Computed values

r²SCAN+rVV10 with HSE06 band edges predicts that Imma BaAg2(011) on C2/c Y2SiO5(10-1) (remark: this method failed a lab check: a barrier's change between two metals on one substrate) has a Schottky barrier height for electrons of 1.67 eV and a Schottky barrier height for holes of 4.89 eV.
r2SCAN meta-GGA predicts that La3In4Ge in I4/mcm (remark: elastically unstable) has an elastic tensor component C$_{11}$ of 105 GPa, an elastic tensor component C$_{12}$ of 28.9 GPa, an elastic tensor component C$_{13}$ of 33.2 GPa, an elastic tensor component C$_{33}$ of 106 GPa, an elastic tensor component C$_{44}$ of 25.1 GPa and an elastic tensor component C$_{66}$ of -0.6 GPa.
r2SCAN meta-GGA gives Zr$_2$Fe$_3$Ni$_4$ in C2/m a Zr-site V$_{zz}$ of 4.69 ×10²¹ V/m², an EFG asymmetry parameter η at the Zr site of 0.06, a Zr quadrupolar coupling constant C$_Q$ (absolute value) of 19.9 MHz, a highest-frequency Zr NQR line of 5.98 MHz, a Ni-site V$_{zz}$ of -2.08 ×10²¹ V/m² and an EFG asymmetry parameter η at the Ni site of 1.
r2SCAN meta-GGA predicts that SrMg$_6$Ag$_2$ in P4/mmm has an imaginary part of the interband dielectric function at 0.5 eV of 107, an imaginary part of the interband dielectric function at 0.75 eV of 44, an imaginary part of the interband dielectric function at 1 eV of 35, an imaginary part of the interband dielectric function at 1.25 eV of 22, an imaginary part of the interband dielectric function at 1.5 eV of 14 and an imaginary part of the interband dielectric function at 2 eV of 12.
DFT-LDA gives AgCuNiSnTe$_4$ in I$\bar{4}$ (remark: doubtful: it includes the strain energy of another functional's geometry) an enthalpy of formation of -0.05 eV per atom.
r²SCAN with HSE06 band edges gives a $\mathrm{v_{In}}$ center in ZnIn$_2$SnP$_4$ in I$\bar{4}$2m a photoluminescence linewidth at 300 K for recombination of a valence-band hole with the defect in charge state -3 of 0.20 eV.
r²SCAN+rVV10 gives Cs2LaGdS4 in P-3m1 a convex hull distance ΔE$_{hull}$ of 9 meV/atom, an energy of cohesion of 4.96 eV per atom and a density of 4.66 g/cm³.
HSE06 hybrid DFT gives AlAsO4 in P2/c an enthalpy of formation of -2.02 eV per atom. In the lab, AlAsO4 (P3121) shows a formation enthalpy of -1431.1 kJ/mol (298.15 K).
PET-OMat-S (machine-learned potential) gives HfGaAl$_2$ in I4/mmm a frequency of the lowest Γ-point optical mode (negative values denote imaginary frequencies) of 80.23 cm-1.
r2SCAN meta-GGA gives β-Si$_3$N$_4$ (-0.75% uniaxial strain parallel to [11$\bar{2}$0]) a total (electronic + ionic) dielectric constant of 7.7. Experimentally, unstrained Si3N4 (β, P63/m) has a static permittivity of 7.9 (ceramic, 298 K).
HSE06 hybrid DFT predicts that CoPt$_2$ in I4$_1$/amd has a calculated E$_{gap}$ of 0.00 eV.
r2SCAN meta-GGA predicts that TaW$_2$Mo in Immm (at 8 GPa) has a calculated E$_{gap}$ of 0.00 eV.